* Al₃Fe₂Mn (space group P4/mmm): SOGGA cell volume 70.88 Å³, number of formula units Z 1
* HfScZr₂ (space group Pnma): r²SCAN cell volume 372.7 Å³, number of atoms in the cell 16
* Nb₄NiPt₃ (space group Fmm2): r²SCAN cell volume 504.5 Å³, number of formula units Z 4
* BAs (boron arsenide) (space group P6₃/mmc): GFN1-xTB (tight binding) cell volume 68.63 Å³, number of formula units Z 2, volume per atom 17.16 Å³
* Cu₅Mn (space group Cmmm): HSEsol cell volume (Z = 2) 146.3 Å³
* MnP (manganese phosphide) (space group Pnma): GGA-PBEsol cell volume 91.54 Å³, number of formula units Z 4
* NbO₄V (space group I-4m2): MACE-MPA-0 (machine-learned potential) cell volume (12 atoms) 154.8 Å³
* BiLa₂O₆Ti (space group P4/mmm): SevenNet-0 (machine-learned potential) cell volume (Z = 1) 150.8 Å³